r2SCAN+rVV10 predicts that K$_3$Al$_2$As$_3$ (P2$_1$/m) has an elastic constant (C11) of 43.5 GPa, an elastic constant (C12) of 11.9 GPa, an elastic constant (C13) of 15.3 GPa, an elastic constant (C22) of 42.0 GPa, an elastic constant (C23) of 5.8 GPa and an elastic constant (C33) of 58.1 GPa. r²SCAN gives Hf$_2$Pt$_3$Au$_3$ (R32) an elastic constant (C11) of 273 GPa, an elastic constant (C12) of 163 GPa, an elastic constant (C13) of 161 GPa, an elastic constant (C33) of 284 GPa, an elastic constant (C44) of 64.5 GPa and an elastic constant (C14) of 32.0 GPa. r²SCAN predicts that YAuZn$_{11}$ (C2/m) has an elastic constant (C11) of 148 GPa, an elastic constant (C12) of 70.2 GPa, an elastic constant (C13) of 69.4 GPa, an elastic constant (C22) of 159 GPa, an elastic constant (C23) of 73.0 GPa and an elastic constant (C33) of 164 GPa. r²SCAN gives Zr$_3$NiAl$_3$Ge$_2$ (P$\bar{6}$2m) an elastic constant (C11) of 200 GPa, an elastic constant (C12) of 107 GPa, an elastic constant (C13) of 85.9 GPa, an elastic constant (C33) of 232 GPa and an elastic constant (C44) of 105 GPa.